First-principles data

According to r2SCAN+U, Ba<sub>2</sub>CoSe<sub>2</sub>O<sub>6</sub>Cl<sub>2</sub> [Pnnm] has a mean-field transition temperature T<sub>MF</sub> of 11 K, a Curie–Weiss θ of -11 K, a bandwidth of the spin-wave dispersion of 1.9 meV and a spin-wave velocity v<sub>sw</sub> (maximum) of 1.6 km/s.